Calculated properties

We ran DFT (r2SCAN) on the (01$\bar{1}$11) rhombohedral Sc$_6$As$_5$Se surface (space group R3m, #160) (remark: on the first side of (0 1 −1 11), N next to Sc, H to As) and found that its r2SCAN activation energy for dissociation of adsorbed NH$_3$ is 0.87 eV, its r2SCAN transition-state energy for NH$_3$ dissociation is -0.64 eV and its DFT-r2SCAN energy of side-by-side NH$_3$ dissociation products is -1.99 eV.